Simulation summary

formula & symmetry & system & theory & remark & highest zone-center phonon [cm⁻¹] \\
\hline
hafnium vanadium nitride HfVN₂ & #160 & - & PET-OMat-S (machine-learned potential) & without LO-TO splitting & 526 \\
cesium gold telluride CsAu₃Te₂ & #164 & - & r²SCAN & without LO-TO splitting & 197 \\
WC-type HfS & - & - & PBEsol & without LO-TO splitting & 324 \\
intermetallic W₃Ag & #221 & - & EAM (force field) & without LO-TO splitting & 185 \\
rock-salt ScSe & #225 & - & PBEsol & without LO-TO splitting & 246 \\
sodium tin oxide Na₂Sn₂O₅ & #123 & - & SevenNet-l3i5 (machine-learned potential) & without LO-TO splitting & 721 \\
HfPtS4 & P2/m & +2% biaxial strain in the (100) plane & PBE+D3(BJ) & without LO-TO splitting & 338 \\
ZrSiC2 & R3m & - & PBE & without LO-TO splitting & 748 \\
calcium beryllium antimonide CaBe₂Sb₂ & #164 & - & PET-MAD-S 1.6 (machine-learned potential) & without LO-TO splitting & 394 \\
MgGeN₂ & #166 & - & PET-OMAD-S (machine-learned potential) & without LO-TO splitting & 674 \\
alpha-MoB₂ & #191 & at 20 GPa & PBE & without LO-TO splitting & 896 \\
ordered Mg₀.₅Cd₀.₅Se & #156 & - & PBEsol & without LO-TO splitting & 297 \\